Computed values

When the (001) surface of MgSnGe2O6 in C2/c (8.0 Å film) is calculated with HISS, the surface ionization energy is 7.27 eV.
We ran r2SCAN+rVV10 on a (110)-oriented surface of AgCd2GaSe4 in #121 (AgGaSe2-terminated, with Se beneath, from the bulk band edges) and found that its surface ionization energy is 5.79 eV.
We ran hybrid DFT (HSE06) on a (010)-oriented surface of Mn3Fe4V6O24 in #2 (terminated by O (out of FeO3), with FeO2 (out of FeO3) and V beneath, from the bulk band edges) and found that its surface ionization energy is 7.05 eV.
We ran hybrid DFT (HSE06) on a (101)-oriented surface of Ba3In2O6 in #139 (InO-terminated, with O beneath, from the bulk band edges) and found that its surface ionization energy is 4.89 eV.
When a (111)-oriented surface of dicalcium stannate in #55 (terminated by 2 O, with CaO beneath, from the bulk band edges) is calculated with hybrid DFT (HSE06), the surface ionization energy is 6.20 eV.
We ran DFT (r2SCAN) on a (001)-oriented surface of EuDyCuS3 in #62 (terminated by a half layer of Eu, with S beneath, from the bulk band edges) (remark: 4f levels left out) and found that its surface ionization energy is 2.36 eV.
When a (010)-oriented surface of alpha-dicalcium silicate hydrate (Ca2SiO3(OH)2) (CaO2-terminated, with CaO beneath, from the bulk band edges) is calculated with DFT (r2SCAN), the surface ionization energy is 6.21 eV.
When the (10-11) surface of NdFe3(BO3)4 in R32 (ending in O over O and Fe, from the bulk band edges) is calculated with r2SCAN+U (remark: 4f levels left out), the surface ionization energy is 7.39 eV.
When a (100)-oriented surface of Li2Mo3Se4 in #2 is calculated with DFT (r2SCAN), the surface ionization energy is 4.01 eV.
We ran hybrid DFT (HSE06) on a (100)-oriented surface of Al2GeO5 in #63 (Al2GeO5-terminated, with Al2GeO5 beneath, from the bulk band edges) and found that its surface ionization energy is 8.01 eV.
When a (11-1)-oriented surface of LaCuTe2 in #14 is calculated with r2SCAN+rVV10, the surface ionization energy is 4.87 eV.
We ran r2SCAN+rVV10 on a (11-20)-oriented surface of Sc7CBr12 in #146 (Br-terminated, with Br and Br beneath, from the bulk band edges) and found that its surface ionization energy is 4.14 eV.